When orthorhombic Mg3InBi [Cmcm] is calculated with r²SCAN+rVV10, the permittivity at 633 nm (ε1) is -18 and the permittivity at 633 nm (ε2) is 28.

When orthorhombic LaSc4S6 [Cmcm] is calculated with r²SCAN, the permittivity at 633 nm (ε1) is -0.04 and the permittivity at 633 nm (ε2) is 2.3.

We ran r²SCAN on orthorhombic Sr2MgIrGa2 [Ibam] and found that its permittivity at 633 nm (ε1) is -0.03 and its permittivity at 633 nm (ε2) is 18.

When tetragonal La3In4Ge [I4/mcm] is calculated with r²SCAN, the permittivity at 633 nm (ε1) is 0.24 and the permittivity at 633 nm (ε2) is 16.

When TiMoIr6 [P4/mmm] is calculated with r²SCAN, the permittivity at 633 nm (ε1) is 6.8 and the permittivity at 633 nm (ε2) is 49.

We ran r²SCAN on tetragonal Y2SiSe [I4_1/amd] and found that its permittivity at 633 nm (ε1) is 4.5 and its permittivity at 633 nm (ε2) is 8.9.

We ran r²SCAN+rVV10 on monoclinic CuAuTe [C2/m] and found that its permittivity at 633 nm (ε1) is 9.3 and its permittivity at 633 nm (ε2) is 15.

We ran r²SCAN on tetragonal DyRh2Si2 [I4/mmm] and found that its permittivity at 633 nm (ε1) is -2.5 and its permittivity at 633 nm (ε2) is 17.